{"formula": "Na2Ra2BaHgAs2S2", "sg": "P-3m1", "case": "neutral S vacancy, S-rich", "xc": "DFT (r2SCAN)", "E_f [eV]": 4.8}
{"formula": "Zn₄P₆N₁₂S", "sg": "I-43m, #217", "case": "neutral S vacancy (VS), S-rich", "xc": "DFT (r2SCAN)", "E_f [eV]": 5.0}
{"formula": "Ba3B6O11F2", "sg": "P21", "case": "neutral F vacancy, site 2a at 0.37 0.93 0.39, F-rich", "xc": "DFT (r2SCAN)", "E_f [eV]": 6.6}
{"formula": "AgCd₂AlSe₄", "sg": "I-42m, #121", "case": "neutral Se vacancy (VSe), Se-rich", "xc": "r2SCAN+rVV10", "E_f [eV]": 2.9}
{"formula": "CuHg2GaTe4", "sg": "I-42m", "case": "neutral Cu vacancy, Cu-rich", "xc": "r2SCAN+rVV10", "E_f [eV]": 0.1}
{"formula": "YCo2In", "sg": "Pmma", "case": "neutral Y vacancy, Y-rich", "xc": "DFT (r2SCAN)", "E_f [eV]": 2.5}
{"formula": "Ti₃MoNi₂", "sg": "P4/mmm, #123", "case": "neutral Ti vacancy (VTi) (next to 8 Ni and 6 Ti), 24-atom cell, from the pure elements", "xc": "BLYP", "remark": "doubtful: it includes the strain energy of another functional's geometry", "E_f [eV]": 1.4}
{"formula": "Heusler Cu₂ZrAl", "case": "neutral Al vacancy (VAl), Al-rich", "xc": "DFT (r2SCAN)", "remark": "ends as Cu on Al's site beside a vacancy of Cu", "E_f [eV]": 1.3}
{"formula": "Sc₄As₃Se", "sg": "Cmmm, #65", "case": "neutral As vacancy (VAs) (site 1 of 2), 32-atom cell, from the pure elements", "xc": "DFT (PBEsol)", "E_f [eV]": 3.4}
{"formula": "Nb₂W₃Mo₂", "sg": "R-3m, #166", "case": "neutral W vacancy (VW) (next to 6 Mo and 2 W), 28-atom cell, from the pure elements", "xc": "DFT (PBEsol)", "E_f [eV]": 4.7}
{"formula": "AlB2-type yttrium diboride", "case": "neutral B vacancy (VB), B-rich", "xc": "DFT (r2SCAN)", "E_f [eV]": 2.4}
{"formula": "Ti₃W", "sg": "Cmcm, #63", "case": "neutral W vacancy (VW), 32-atom cell, W-rich", "xc": "DFT (PBEsol)", "E_f [eV]": 1.5}